First-principles data

SnNbO₄ (Cm) / r2SCAN / average O 1s screening shift: 1.06 eV